DFT results

Calculations on La$_{4}$MgSi$_{3}$O$_{13}$ [P6$_{3}$] (at 600 K) with DFT (r2SCAN) yield an upper cut-off frequency enclosing 50% of the integrated spectral thermal conductivity κ(ω) of 51 1/cm and an upper cut-off frequency enclosing 90% of the integrated spectral thermal conductivity κ(ω) of 439 1/cm.
With DFT (r2SCAN), we obtain for SnB$_{2}$O$_{3}$F$_{2}$ [P31m] a calculated volumetric deformation potential of the energy gap of -1.86 eV and a calculated derivative of the smallest direct gap with respect to ln V of -2.07 eV.
With r2SCAN+rVV10, we obtain for a-Zn$_{0.53}$Hf$_{0.17}$Sn$_{0.16}$In$_{0.14}$O$_{1.4}$ (remark: a learned potential made the glass) a constant-volume specific heat (harmonic approximation, 500 K) of 0.444 J/(g K) and a constant-volume specific heat (harmonic approximation, 600 K) of 0.457 J/(g K).
Calculations on a N substitutional on O in wolframite-type ScTaO$_{4}$ (site 4g at 0.28 0.39 0.06, in the growth that favours it most) with r2SCAN with HSE06 band edges yield a defect formation energy at mid-gap of 1.65 eV.
With DFT (r2SCAN), we obtain for Sr$_{3}$PdCu$_{3}$ [C2/m] an E$_{f}$ of -0.18 eV atom⁻¹.
With DFT (r2SCAN), we obtain for TiRh4Zn3 [P4/mmm] an average QTAIM charge of Ti of 1.56 e, an average QTAIM charge of Rh of -0.69 e and an average QTAIM charge of Zn of 0.40 e.
Calculations on V$_{3}$Cr$_{13}$ [Amm2] with DFT (r2SCAN) yield a vanadium 3d occupation number per atom of 3.9, a V 3d-band center vs. E$_{F}$ (occupied states) of -1.35 eV, a chromium 3d occupation number per atom of 5.1 and a Cr 3d-band center vs. E$_{F}$ (occupied states) of -1.91 eV.
With MACE-MPA-0 (machine-learned potential), we obtain for Li$_{2}$ZnGeO$_{4}$(010) [Pmn2$_{1}$] (11.0 Å film) an E$_{surf}$ of 0.49 J/m2.
With DFT (r2SCAN), we obtain for MgHgSn$_{2}$P$_{4}$ [I$\bar{4}$] a shear modulus G of 31 GPa and a modulus of elasticity of 79 GPa.
With PET-OMat-S (machine-learned potential), we obtain for Nb$_{4}$WSi$_{3}$(101) [I4/mcm] (11.2 Å film) an E$_{surf}$ of 2.27 J/m2.
Calculations on a S substitutional on N in BaSi$_{6}$N$_{8}$ [Imm2] (site 4c at 0.22 0 0.54, in the growth that favours it most) with r2SCAN with HSE06 band edges yield a defect formation energy at the valence band maximum (q = +1) of 0.16 eV.
Calculations on FrAcMnSe3 [Cmcm] with r2SCAN+rVV10 yield an energy above hull (E$_{hull}$) of 41 meV atom⁻¹, a crystallographic density D$_{x}$ of 5.80 g/cm³ and a formation energy with SOC of -1.679 eV atom⁻¹.
Calculations on Sc$_{2}$HgTl [Fm$\bar{3}$m] with DFT (r2SCAN) yield an imaginary dielectric function ε$_{2}$ (interband only) at 0.5 eV of 55, an imaginary dielectric function ε$_{2}$ (interband only) at 0.75 eV of 28, an imaginary dielectric function ε$_{2}$ (interband only) at 1 eV of 32, an imaginary dielectric function ε$_{2}$ (interband only) at 1.25 eV of 24, an imaginary dielectric function ε$_{2}$ (interband only) at 1.5 eV of 20 and an imaginary dielectric function ε$_{2}$ (interband only) at 2 eV of 19.
Calculations on the 119Sn Mössbauer resonance in Na$_{2}$Sn$_{3}$F$_{8}$ [P1] with DFT (r2SCAN) yield a ⟨δ⟩ relative to CaSnO$_{3}$ or SnO$_{2}$ of 3.31 mm/s.
With DFT (r2SCAN), we obtain for Ba$_{2}$IrAuC [P4/mmm] a Fermi-level DOS projected onto Ba 5d orbitals (per eV per Ba atom) of 0.63, a Fermi-level DOS projected onto Ir 5d orbitals (per eV per Ir atom) of 0.34, a Fermi-level DOS projected onto Au 5d orbitals (per eV per Au atom) of 0.027 and a Fermi-level DOS projected onto C 2p orbitals (per eV per C atom) of 0.36.
With DFT (r2SCAN), we obtain for La$_{8}$Au$_{2}$In [C2/m] a La–Au nearest-neighbor distance of 2.99 Å and a La–In nearest-neighbor distance of 3.38 Å.
With hybrid DFT (HSE06), we obtain for K3NaHf2S6 [C2/m] a calculated min. direct gap of 3.39 eV, a calculated band gap in the presence of spin-orbit coupling of 3.15 eV and a calculated SOC-corrected minimum direct gap of 3.38 eV.
With r2SCAN+rVV10 with HSE06 band edges, we obtain for the cubic Ba$_{2}$MgWO$_{6}$(100)/tetragonal InGaP$_{2}$(100) [zincblende (110)] interface, coincidence cell 4 a valence-band offset (Ba$_{2}$MgWO$_{6}$ minus InGaP$_{2}$) of -2.40 eV and a conduction-band offset (Ba$_{2}$MgWO$_{6}$ minus InGaP$_{2}$) of 0.108 eV.
Calculations on Ba2ScRuO6 [No. 225] (evaluated at temperature T = 600 K) with DFT (r2SCAN) yield a force from third-order IFCs as % of that from second-order IFCs at classical thermal displacements of 22, a four-phonon percentage of the total scattering rate of heat-carrying phonons of 10 and a coherence contribution to lattice thermal conductivity in percent of 9.
Calculations on Sc$_{2}$Mg$_{3}$Fe$_{2}$ [Cmmm] with r2SCAN with spin–orbit coupling yield a m$_{orb}$(Sc) for M ∥ c of -0.002 μB.
With DFT (r2SCAN), we obtain for Sn$_{4}$S$_{3}$Te [Amm2] a longest S–X distance (X = first-shell neighbor) of 3.335 Å.
Calculations on LaScGe [I4/mmm] with DFT (r2SCAN) yield a phonon cutoff frequency of 254 1/cm, a mean phonon frequency of 132 1/cm, a Θ$_{D}$ from the first moment of the phonon DOS of 254 K, a maximum phonon gap of 0 1/cm, a zero-point energy correction of 24.6 meV atom⁻¹ and an isochoric specific heat capacity (298 K) of 0.281 J/(g K).
With r2SCAN+rVV10, we obtain for C24H24MnN6O10 [P-1] a first-neighbor distance r(C–C) of 1.38 Å and a Mn–O nearest-neighbor distance of 2.19 Å.
With DFT (r2SCAN), we obtain for MgPt$_{3}$O$_{6}$ [Cmmm] (at 300 K) a median mean free path of heat carriers of 110 nm, a median heat-carrier speed of 3.0 km s⁻¹ and a thermal-conductivity-weighted median phonon lifetime of 36 ps.